First-principles data

Th2CTe [R-3m] by r²SCAN → cell volume V (hexagonal axes) 300.1 Å³, number of formula units Z 3